Q: What does r2SCAN+SOC give for the zirconium scandium antimonide ZrSc7Sb4 in I-42m?
A: The unit cell volume is 556.4 Å³ and the number of atoms in the cell is 24.

Q: What does AM05 give for antiperovskite MgCNi3?
A: The unit cell volume (5 atoms) is 53.62 Å³.

Q: What does r2SCAN meta-GGA give for Hf5Mo3O19 in P-1?
A: The unit cell volume is 648.0 Å³ and the number of formula units Z is 2.

Task: estimate the r2SCAN meta-GGA result for Cu2Se (copper(I) selenide) in Pn-3m.
Answer: unit cell volume (6 atoms) 138.9 Å³ and volume per atom 23.14 Å³

Task: estimate the r2SCAN+U result for the beryllium aluminum vanadium oxide BeAl2VO6 in Pna21.
Answer: unit cell volume (Z = 4) 346.0 Å³

Task: estimate the SOGGA result for Sb3AlN3P in P3m1 (remark: doubtful: it relaxed to a cell whose proportions differ from the given one's by over 8%).
Answer: unit cell volume 142.2 Å³, number of formula units Z 1 and volume per atom 17.78 Å³

Q: What does r2SCAN meta-GGA give for Cd2SeTe in R-3m?
A: The unit cell volume (hexagonal axes) is 306.8 Å³ and the number of formula units Z is 3.

Task: estimate the r2SCAN meta-GGA result for CsCl-type MgAg.
Answer: unit cell volume 35.93 Å³ and number of atoms in the cell 2